DFT results

Sc2HfCu4Si4 (Immm) by r2SCAN → DOS(E_F) (with SOC) 0.26 per eV per atom, E_coh with spin-orbit coupling 5.00 eV atom⁻¹
Pt2TiIn (#59) by r2SCAN → DOS(E_F) (with SOC) 0.65 per eV per atom
Cu2Au2Si (#42) by r2SCAN → DOS(E_F) (with SOC) 0.14 per eV per atom
K3ZnNp2O9 (P-3m1) by r2SCAN → DOS(E_F) (with SOC) 0.74 per eV per atom
Fr2Cu3FeF12 (#12) by r2SCAN+U → DOS(E_F) (with SOC) 0.10 per eV per atom
La4AuGe3 (#25) by r2SCAN → DOS(E_F) (with SOC) 0.53 per eV per atom
Sc6As2Te3S (C2/m) by r2SCAN → DOS(E_F) (with SOC) 0.44 per eV per atom
La2NiPt (Amm2) by r2SCAN → DOS(E_F) (with SOC) 0.74 per eV per atom, E_coh with spin-orbit coupling 5.10 eV atom⁻¹
HfRh6Ge4 (#187) by r2SCAN → DOS(E_F) (with SOC) 0.37 per eV per atom
Sr2NiAuAs2 (#187) by r2SCAN → DOS(E_F) (with SOC) 0.40 per eV per atom
Mg5Au4Al (#123) by r2SCAN → DOS(E_F) (with SOC) 0.30 per eV per atom
CoSn4 (#43) by r2SCAN → DOS(E_F) (with SOC) 0.49 per eV per atom
Ti2TaMn3 (#123) by r2SCAN → DOS(E_F) (with SOC) 0.61 per eV per atom, E_coh with spin-orbit coupling 4.54 eV atom⁻¹
La2AgAu4Al3 (#115) by r2SCAN → DOS(E_F) (with SOC) 0.53 per eV per atom
MoFe2Pt8 (C2/m) by r2SCAN → DOS(E_F) (with SOC) 0.65 per eV per atom
Sr2Ni3CuSb4 (P-4m2) by r2SCAN → DOS(E_F) (with SOC) 0.46 per eV per atom